{"compound": "AuLiSe", "space_group": "Cmme, no. 67", "system": "no spin", "method": "r²SCAN+rVV10", "calculated density [g/cm³]": 7.38, "energy of cohesion [eV/atom]": 3.39}
{"compound": "AsIrSc", "space_group": "Pnma, no. 62", "method": "r²SCAN", "calculated density [g/cm³]": 10.51, "energy of cohesion [eV/atom]": 5.73, "electronic DOS g(E_F) [per eV per atom]": 0.52}
{"compound": "CaIr2P2", "space_group": "I4/mmm, no. 139", "method": "r²SCAN", "calculated density [g/cm³]": 10.33, "energy of cohesion [eV/atom]": 5.47, "electronic DOS g(E_F) [per eV per atom]": 0.391}
{"compound": "Al2As4Ca3", "space_group": "C2/c, no. 15", "measured": "density = 3.71 g/cm³ (X-ray density, X-ray diffraction)", "method": "r²SCAN+rVV10", "calculated density [g/cm³]": 3.66, "energy relative to the most stable decomposition products [meV atom⁻¹]": 5, "energy of cohesion [eV/atom]": 4.08}
{"compound": "Ba2PdTl", "space_group": "Fm-3m, no. 225", "method": "r²SCAN", "calculated density [g/cm³]": 7.18, "energy relative to the most stable decomposition products [meV atom⁻¹]": 188, "energy of cohesion [eV/atom]": 2.94, "electronic DOS g(E_F) [per eV per atom]": 1.01}
{"compound": "As2Ga2Te5", "space_group": "P-3m1, no. 164", "method": "r²SCAN+rVV10", "calculated density [g/cm³]": 5.84, "energy relative to the most stable decomposition products [meV atom⁻¹]": 50, "energy of cohesion [eV/atom]": 2.92}
{"compound": "Co2NbSb2Sc", "space_group": "Cm, no. 8", "method": "PBE", "calculated density [g/cm³]": 7.63, "energy of cohesion [eV/atom]": 5.05}
{"compound": "F6K3V", "space_group": "R-3m, no. 166", "method": "r²SCAN+U", "calculated density [g/cm³]": 2.67, "energy relative to the most stable decomposition products [meV atom⁻¹]": 21}
{"compound": "AgLa", "space_group": "Pm-3m, no. 221", "measured": "a = 3.78 Å (CsCl type, 298 K)", "method": "PBEsol", "calculated density [g/cm³]": 7.754, "mean nearest-neighbor separation [Å]": 3.250, "a-axis length [Å]": 3.753, "average distance from the La site to its 8 nearest neighbors [Å]": 3.250}
{"compound": "B4EuF2O6", "space_group": "P-3, no. 147", "method": "r²SCAN", "calculated density [g/cm³]": 4.07, "energy relative to the most stable decomposition products [meV atom⁻¹]": 77, "energy of cohesion [eV/atom]": 6.33}
{"compound": "SrCoO3", "space_group": "P4/mmm", "measured": "SrCoO3 (perovskite, Pm-3m): density = 5.605 g/cm³ (from unit-cell volume)", "method": "r²SCAN+U", "calculated density [g/cm³]": 5.77, "energy relative to the most stable decomposition products [meV atom⁻¹]": 81, "electronic DOS g(E_F) [per eV per atom]": 0.26}
{"compound": "GaGeNi2Zn", "space_group": "P3m1, no. 156", "method": "r²SCAN", "calculated density [g/cm³]": 7.98, "energy relative to the most stable decomposition products [meV atom⁻¹]": -11, "energy of cohesion [eV/atom]": 3.81, "electronic DOS g(E_F) [per eV per atom]": 0.28}
{"compound": "Ca2FeO4", "space_group": "I4/mmm", "method": "r²SCAN", "calculated density [g/cm³]": 4.07, "energy of cohesion [eV/atom]": 5.43, "electronic DOS g(E_F) [per eV per atom]": 0.111}
{"compound": "Ca6Cd2Ni", "space_group": "Immm, no. 71", "method": "r²SCAN", "calculated density [g/cm³]": 3.09, "energy relative to the most stable decomposition products [meV atom⁻¹]": 37, "energy of cohesion [eV/atom]": 2.30, "electronic DOS g(E_F) [per eV per atom]": 0.85}
{"compound": "Be4MnSc", "space_group": "F-43m, no. 216", "system": "no spin", "method": "r²SCAN", "calculated density [g/cm³]": 3.61, "energy of cohesion [eV/atom]": 3.76, "electronic DOS g(E_F) [per eV per atom]": 0.86}
{"compound": "CrO3V", "space_group": "R3c, no. 161", "method": "r²SCAN+U", "calculated density [g/cm³]": 5.05, "energy relative to the most stable decomposition products [meV atom⁻¹]": 4}